Calculated properties

r2SCAN gives SnSr2S5 in No. 18 a hole mass (along b) of 4.2 m_e, a hole mass (along c) of 6.3 m_e and a hole mass (along a) of 8.5 m_e.

r2SCAN predicts that KZrF5·H2O in P21/c has a hole mass (along b) of 17 m_e and a hole mass (at 9° from the normal to the bc plane) of 45 m_e.

r2SCAN+rVV10 predicts that SnBiAgTe3 in No. 11 has a hole mass (along b) of 0.12 m_e, a hole mass (at 14° from the normal to the bc plane) of 0.85 m_e and a hole mass (at 14° from c) of 2.0 m_e.

r2SCAN gives Sm3GaO6 in Cmc21 a hole mass (along c) of 0.90 m_e, a hole mass (along b) of 7.8 m_e and a hole mass (along a) of 11 m_e.